Simulation summary

## triclinic CaVP2O7 in P-1, calculated at 300 K
r2SCAN+U results
κph ∥ a: 2.4 W/m-K
LTC along the b-axis: 3.5 W/m-K
phonon thermal conductivity parallel to c: 2.9 W/m-K

## orthorhombic Cu3TaTe2Se2 in Cmm2, calculated at 300 K
r2SCAN+rVV10 results
κL: 4.8 W/m-K
lattice thermal conductivity κ_pure of isotopically pure material: 4.9 W/m-K
κL at 100 nm grain size: 2.5 W/m-K
thermal diffusivity α (lattice only): 2.9 mm²/s
CV/V: 1.65 MJ/(m³ K)
anharmonic phonon linewidth as a percentage of phonon frequency (weighted by heat capacity): 1.4